compound	method	calculated band gap E$_g$ [eV]	lab value
rock-salt sodium bromide	SCAN	4.96	band gap = 7.5 eV (NaCl structure)
zinc-blende germanium carbide	LDA	1.58	-